First-principles data

| formula | symmetry | functional | maximum local spin magnetic moment μ_spin within a sphere [μB] |
|---|---|---|---|
| BiCo(PO4)2 | P-3m1 | r2SCAN+U | 3.09 |